Simulation summary

Ba3ZrTi2O9 in P4mm was studied in rigid-ion Morse (force field) (remark: doubtful), where its unit cell volume (15 atoms) equals 203.0 Å³.